Calculated properties

Rb2WSCl5 in I4mm, No. 107 | r2SCAN+U+rVV10 | unit cell volume (Z = 2): 484.0 Å³
Bi2P2Te4IBr3 in Cm, No. 8 | DFT (LDA) | volume of the conventional unit cell: 729.0 Å³ | number of atoms in the cell: 24